We ran r²SCAN on YRh2Ir3 [P6/mmm] and found that its states at the Fermi level is 1.06 per eV per atom.
We ran r2SCAN with HSE06 band edges on Zr on Y's site in Y2(CN2)3 [C2/m] (remark: further charges may be stable) and found that its emission width at 300 K (hole capture at charge 0) is 0.48 eV.
When RbK2MnCl6 [P21/c] is calculated with r2SCAN+U+rVV10, the nearest neighbours (Mn–Cl) is 2.31 Å, the nearest neighbours (K–Cl) is 3.07 Å and the nearest neighbours (Rb–Cl) is 3.17 Å.
When Mn4GeSiC2 [P-6m2] is calculated with r²SCAN, the field gradient Vzz (C) is 0.49 ×10²¹ V/m² and the field gradient's asymmetry (C) is 0.00.